First-principles data

| formula | space group | functional | ratio of bulk modulus to shear modulus | longitudinal wave speed cL [km/s] | transverse sound velocity [km/s] | Debye sound velocity vD [km/s] | characteristic Debye temperature Θ [K] | κL,min [W/(m·K)] |
|---|---|---|---|---|---|---|---|---|
| Ni₄TiZr₂Sb₄ | I4̄2m | DFT-r2SCAN | 1.73 | 5.35 | 3.06 | 3.40 | 375 | 0.88 |